crystal  space group  functional  result
NbRu2Ti  Fm-3m  r²SCAN-L  volume of the unit cell 244.5 Å³; number of formula units Z 4; volume per atom 15.28 Å³
CuGePS  R3m, #160  HSE06 hybrid DFT  volume of the unit cell (hexagonal axes) 227.0 Å³; number of formula units Z 3; volume per atom 18.92 Å³
cubic TiCaO3  -  vdW-DF-cx  volume of the unit cell (5 atoms) 57.34 Å³
Al5Ga3Fe2  Pc, #7  r2SCAN meta-GGA  volume of the unit cell 298.6 Å³; number of formula units Z 2
WMoO5  Amm2, #38  DFT (PBE)  volume of the unit cell (14 atoms) 186.7 Å³; volume per atom 13.33 Å³
Ta3PtN  Pm-3m  HSE06 hybrid DFT  volume of the unit cell (5 atoms) 73.54 Å³
Al2CuCo  Pmn21, #31  DFT (PBEsol)  volume of the unit cell (Z = 2) 97.35 Å³
TaBiBa2O6  R-3, #148  r²SCAN+rVV10  volume of the unit cell (hexagonal axes) 469.5 Å³; number of formula units Z 3
Al3Ru2Li  Cmmm, #65  r²SCAN+rVV10  volume of the unit cell 161.3 Å³; number of atoms in the cell 12; volume per atom 13.44 Å³
Ta6Hf2SiGe3  C2, #5  DFT (PBEsol)  volume of the unit cell (24 atoms) 403.3 Å³; volume per atom 16.80 Å³
Co2NbSi  Fm-3m, #225  DFT-LDA  volume of the unit cell (Z = 4) 190.8 Å³
WOSe2  P4/mbm, #127  r²SCAN+rVV10  volume of the unit cell (Z = 2) 157.4 Å³
NbTeS4  P21/c, #14  vdW-DF3-opt2  volume of the unit cell 597.1 Å³; number of formula units Z 4
InCu3Te2I2  P-4m2, #115  r2SCAN meta-GGA  volume of the unit cell (8 atoms) 231.6 Å³
Re3P  I-4  SevenNet-l3i5 (machine-learned potential)  volume of the unit cell (Z = 8) 451.7 Å³
AgSr  P4/mmm, #123  DFT (PBEsol)  volume of the unit cell (Z = 1) 56.83 Å³
CuMnO2  I4122, #98  SevenNet-l3i5 (machine-learned potential)  volume of the unit cell (Z = 4) 195.0 Å³; volume per atom 12.18 Å³
AlMg2Ge2P5  I-4, #82  r2SCAN meta-GGA  volume of the unit cell 1738 Å³; number of formula units Z 8
TeO2  C2/c, #15  HSE06+D3  volume of the unit cell (Z = 4) 181.0 Å³
Ba2MgCa  Imm2  r2SCAN meta-GGA  volume of the unit cell 345.5 Å³; number of formula units Z 2
AlYSe3  R32, #155  DFT (PBEsol)  volume of the unit cell (hexagonal axes, Z = 6) 725.4 Å³
GaAlAg2S3Te  P1, #1  MACE-MPA-0 (machine-learned potential)  volume of the unit cell 193.4 Å³; number of atoms in the cell 8
TiO2  P3121  MACE-MPA-0+D3(BJ) (machine-learned potential)  volume of the unit cell (9 atoms) 167.9 Å³; volume per atom 18.66 Å³
Al9Ca5  R-3m, #166  r2SCAN meta-GGA  volume of the unit cell (hexagonal axes, Z = 3) 945.4 Å³